Compound	Symmetry	Functional	Remark	Result
tetragonal AcFS	P4/nmm	r2SCAN	-	unit cell volume (6 atoms) 126.4 Å³
monoclinic AuCl3S	C2/c	r2SCAN+rVV10	-	unit cell volume (40 atoms) 1170 Å³
monoclinic KV5S8 (potassium vanadium sulfide)	Cm	r2SCAN	-	unit cell volume 512.4 Å³; number of atoms in the cell 28; volume per atom 18.30 Å³
orthorhombic RbCuMgS2 (rubidium copper magnesium sulfide)	Cmme	PBEsol	-	volume of the unit cell (Z = 4) 471.4 Å³; volume per atom 23.57 Å³
orthorhombic YAuSi (yttrium gold silicide)	Immm	r2SCAN	-	volume of the unit cell 247.2 Å³; number of formula units Z 4
PbSO3	P21/m	LDA	-	unit cell volume (10 atoms) 137.2 Å³; volume per atom 13.72 Å³
trigonal MoSSe3Ti	P3m1	PBE+D3(BJ)	-	cell volume V 117.9 Å³; number of atoms in the cell 6
NiAs-type VS	P63/mmc	PBE	-	cell volume V 53.23 Å³; number of formula units Z 2
K2GeBr6	I4/m	MS-B86bl	-	unit cell volume 653.9 Å³; number of atoms in the cell 18; volume per atom 36.33 Å³
two-layer pseudowollastonite (calcium metasilicate)	C2/c	HSE06	-	unit cell volume 798.6 Å³; number of formula units Z 12
cubic WGe (tungsten germanide)	P213	HSE12	-	cell volume 121.4 Å³; number of formula units Z 4; volume per atom 15.18 Å³
cubic C3Hf4N	Pm-3m	PBEsol	-	unit cell volume (8 atoms) 95.90 Å³
tetragonal FeNiPd2P2 (iron nickel palladium phosphide)	P-4m2	HSE06	-	unit cell volume 73.90 Å³; number of formula units Z 1
Ru2Ir	P-3m1	PBEsol	-	unit cell volume 40.73 Å³; number of atoms in the cell 3
monoclinic K3Mo2Cl12 (potassium molybdenum chloride)	P2	r2SCAN+U+rVV10	-	unit-cell volume 460.0 Å³; number of atoms in the cell 17; volume per atom 27.06 Å³
cubic Zr-Ta-Ti compound ZrTaTi2	Fm-3m	PBEsol	-	unit cell volume (16 atoms) 286.4 Å³
monoclinic Cu-Al compound Cu3Al4	C2/m	EAM (force field)	doubtful: it relaxed to a cell whose proportions differ from the given one's by over 8%	volume of the unit cell 186.6 Å³; number of formula units Z 2; volume per atom 13.33 Å³
elpasolite CuF6NaRb2	-	PBEsol	-	conventional cell volume 590.1 Å³; number of formula units Z 4; volume per atom 14.75 Å³
tetragonal aluminum thiophosphate	I-4	LDA	-	conventional cell volume 249.7 Å³; number of formula units Z 2; volume per atom 20.81 Å³
rhombohedral Ba4Co2O11P2	R-3m	r2SCAN+U	-	conventional cell volume (hexagonal axes, Z = 3) 825.4 Å³; volume per atom 14.48 Å³
rhombohedral B2In5NSb6	R3m	r2SCAN	-	volume of the conventional unit cell (hexagonal axes, Z = 3) 1166 Å³; volume per atom 27.76 Å³
tetragonal Cl5FPb2	I4mm	PET-MAD-S 1.6 (machine-learned potential)	-	volume of the unit cell (16 atoms) 568.0 Å³; volume per atom 35.50 Å³
Rb2Sc2Bi2Te	I4/mmm	PET-OMat-S (machine-learned potential)	-	cell volume V (14 atoms) 552.5 Å³; volume per atom 39.46 Å³
monoclinic CuNbF6 (copper niobium fluoride)	C2/m	r2SCAN	-	unit-cell volume (16 atoms) 237.6 Å³
tetragonal Eu-Sc-Pt compound Eu3ScPt4	P4/mmm	r2SCAN	-	unit cell volume 171.6 Å³; number of formula units Z 1
tetragonal MgZrN2 (magnesium zirconium nitride)	I41/amd	r2SCAN	-	unit cell volume 183.0 Å³; number of atoms in the cell 16; volume per atom 11.44 Å³
orthorhombic Mn-V-Cr-Ru compound Mn2V2Cr3Ru	Pmmm	SevenNet-l3i5 (machine-learned potential)	-	conventional cell volume 98.52 Å³; number of atoms in the cell 8; volume per atom 12.31 Å³
monoclinic ordered Ta0.5Nb0.5Al3	C2/m	PBEsol	-	unit cell volume 250.0 Å³; number of atoms in the cell 16; volume per atom 15.62 Å³
monoclinic Mn2Al2Ge (manganese aluminum germanide)	C2/m	r2SCAN	-	cell volume V 154.6 Å³; number of formula units Z 2
monoclinic ordered KYSe0.5S1.5	Cm	PET-OMat-S (machine-learned potential)	-	unit-cell volume (16 atoms) 438.4 Å³
hexagonal GdGeHPt	P-6m2	r2SCAN	-	cell volume 62.80 Å³; number of atoms in the cell 4; volume per atom 15.70 Å³
Li2AgBi	F-43m	r2SCAN	-	unit cell volume (Z = 4) 313.3 Å³; volume per atom 19.58 Å³